DFT results

formula & symmetry & system & method & remark & result \\
\hline
tetragonal GaNi2La5 & I4/mcm & - & r2SCAN & - & interband part of Im ε(ω) at a photon energy of 3 eV 10; interband part of Im ε(ω) at a photon energy of 5 eV 4.8 \\
SrIn2P2 & P63/mmc & - & PET-OMat-S (machine-learned potential) & - & lattice thermal conductivity (κxx + κyy + κzz)/3 at 300 K 5.590 W/m-K; in-plane (⊥ c) lattice thermal conductivity at 300 K 5.985 W/m-K; κph ∥ c at 300 K 4.801 W/m-K; orientation-averaged phonon thermal conductivity at 300 K for isotopically pure material 5.607 W/m-K \\
triclinic Sn4Sc3B & P-1 & - & r2SCAN & - & enthalpy of formation -0.51 eV atom⁻¹ \\
orthorhombic In4IrBa & Pmma & - & r²SCAN + spin-orbit coupling & The undoped crystal's own electrons and holes change the coefficient by 10 μV/K or more up to 10²⁰ per cm³ at 300 K, up to 10²¹ at 600 K and up to 10²¹ at 900 K, and the second set's often at heavier doping and lower temperature too. Those values hang on the overlap, and on giving electrons and holes the same relaxation time. HSE06 gives these bands no gap & Seebeck coefficient along c at zero doping and T = 300 K 6 uV/K; Seebeck coefficient along c at zero doping and T = 600 K 11 uV/K; Seebeck coefficient along c at zero doping and T = 900 K 13 uV/K \\
tetragonal Sr4F9 & I4/mmm & - & r2SCAN & - & magnetization 0.059 T \\
monoclinic PbLi2O3 & C2/c & - & r2SCAN & - & electronic contribution to the dielectric constant 4.25; ionic dielectric constant 34.7; real part of the refractive index 2.06; n_max − n_min 0.196; reflectivity below the band gap 0.120; electronic polarizability αe 8.07 Å³ per formula unit \\
Ga2AlN3 & Cc & Cd substituting for Al, 1 in 6 & PBEsol & - & ΔE_sub 5.77 eV \\
Mn4Nb2O9 & P-3c1 & - & r²SCAN+U & - & enthalpy of formation -2.53 eV atom⁻¹ \\
hexagonal Al2Ti & P6_222 & at the lattice parameters of TiSi2 & PBEsol & without LO-TO splitting & maximum zone-center phonon frequency (no LO-TO splitting) 434 cm-1 \\
rhombohedral ZrCu2Br6 & R-3 & - & r²SCAN+rVV10 shifted to the HSE06 gap & - & refractive index extrapolated to infinite wavelength 2.22; electronic contribution to the dielectric constant 4.91; refractive index n (λ = 589 nm) 2.44; long-wavelength birefringence 0.206; birefringence at 589 nm 0.324; direct optical absorption onset E_onset at 1 μm⁻¹ 2.77 eV \\
rhombohedral Sr6ScAlB6O18 & R-3 & - & r2SCAN & - & slope of Eg versus pressure 32.8 meV/GPa; computed band gap volume deformation potential -3.20 eV; computed dE_g^dir/d ln V -3.41 eV; incompressibility K 97.5 GPa \\
monoclinic Pb2Fe2Ca2C & C2/m & under biaxial strain of -4.5% in the (001) plane, other dimensions fixed & r2SCAN & - & average DOS within approximately ±0.2 eV of the Fermi level 0.503 states/eV per atom; energy difference ΔE with respect to the unstrained lattice 43.84 meV per atom; average in-plane stress (tensile positive) -8.284 GPa \\